Simulation summary

tetragonal scheelite bismuth vanadium tetraoxide (I4₁/a) was studied in LDA+U, where its cell volume V (Z = 4) equals 296.5 Å³ and its volume per atom equals 12.35 Å³. Within r²SCAN, Fe4 Mn1 (Fmmm) is found to have a cell volume V (20 atoms) of 242.0 Å³. Ga2Al2N3Sb (Pm) was studied in DFT-LDA, where its cell volume V equals 114.4 Å³ and its number of atoms in the cell equals 8. Li1 Na1 Rb2 Se2 (P4̄m2) was studied in r2SCAN-L, where its cell volume V equals 170.8 Å³ and its number of formula units Z equals 1. Within WC, Mg1 Sc2 Zn1 (P4mm) is found to have a cell volume V of 81.92 Å³ and a number of formula units Z of 1. Within rVV10, C₈H₂₄In₂N₂ (P2₁/c) (remark: doubtful: two programs disagree under rVV10) is found to have a cell volume V of 678.7 Å³, a number of atoms in the cell of 72 and a volume per atom of 9.426 Å³. Within r2SCANh, Hf1 Lu1 Nb1 O6 (C2/c) is found to have a cell volume V (Z = 8) of 830.9 Å³. Within BEEF-vdW, α-alane (aluminum trihydride) is found to have a cell volume V (hexagonal axes, Z = 6) of 215.0 Å³ and a volume per atom of 8.960 Å³. Ge2V2Te5 (P-3m1) was studied in rVV10, where its cell volume V (9 atoms) equals 244.7 Å³. Within r²SCAN, Ca1 Mg1 N2 Rh2 (P4/mmm) is found to have a cell volume V of 86.07 Å³ and a number of atoms in the cell of 6. cesium trifluorostannate (P2₁3) was studied in r2SCAN+rVV10, where its cell volume V equals 514.2 Å³ and its number of formula units Z equals 4. Ge2 N4 Si1 (P2₁/m) was studied in GGA-PBE, where its cell volume V (Z = 2) equals 167.9 Å³ and its volume per atom equals 11.99 Å³. Within r2SCAN+rVV10, caesium sodium bismuth chloride (R3̄) is found to have a cell volume V (hexagonal axes, 30 atoms) of 935.7 Å³. Mg1 Sc1 Sn1 Zn1 (F4̄3m) was studied in r2SCAN+rVV10, where its cell volume V (16 atoms) equals 322.8 Å³ and its volume per atom equals 20.18 Å³. Within r²SCAN, F7 Ge1 Lu1 (P2₁/c) is found to have a cell volume V of 456.5 Å³ and a number of atoms in the cell of 36. Li3Al2GaO6 (C2/m) was studied in GGA-PBE, where its cell volume V equals 208.0 Å³ and its number of formula units Z equals 2.